DFT results

According to DD-RSH-CAM, triclinic GaClF₂ (P-1, triclinic) has a theoretical band gap energy E_g from DD-RSH-CAM of 7.40 eV.